Calculated properties

ordered Ge0.1875Si0.8125 [P1]
functional: HSE06 with spin–orbit coupling
relaxation-time-normalized electrical conductivity of the undoped crystal at 600 K: 0.00036 ×10¹⁸ per Ω m s
relaxation-time-normalized electrical conductivity of the undoped crystal at 900 K: 0.021 ×10¹⁸ per Ω m s

Pt8Te [I4/mmm]
functional: r2SCAN meta-GGA
g(E_F): 0.94 per eV per atom

C15 NbCr2, r2SCAN-optimized structure
functional: RPA
E_f: -0.07 eV/atom
measured: formation enthalpy = -20.9 kJ/mol (cubic, 298 K)

gamma-TeO2, Cl substituting for O (Cl_O), 4a site, fractional coordinates 0.17, 0.25, 0.22, growth limit where the defect forms most readily
functional: r2SCAN with HSE06 band edges
formation energy (charge +1, Fermi level at VBM): -1.02 eV
formation energy (charge 0, Fermi level at VBM): 1.84 eV
formation energy (charge -1, Fermi level at VBM): 4.88 eV

CaAu2Sn7 [I4/mmm], +2.25% uniaxial deformation along [001]
functional: DFT (PBEsol)
DOS near E_F (about ±0.2 eV): 0.469 states/eV per atom
uniaxial tensile stress (negative in compression): 0.413 GPa

Se2S [P1]
functional: r2SCAN+rVV10 shifted to the HSE06 gap
refractive index in the long-wavelength limit: 2.51
clamped-ion dielectric permittivity ε(∞): 6.30
refractive index at 589 nm: 2.77
long-wavelength refractive-index anisotropy: 0.414
birefringence (λ = 589 nm): 0.566
energy at which direct absorption first reaches 1 per micrometre: 2.55 eV

Ba4PtTi2O10(010) slab [Cmce], BaO termination above Ti
functional: r2SCAN meta-GGA
outward relaxation of surface Ba atoms relative to the slab center: -0.21 Å
outward relaxation of surface O atoms relative to the slab center: -0.04 Å

LaBi2TaO7 [Imma]
functional: r2SCAN meta-GGA
bulk modulus K: 146 GPa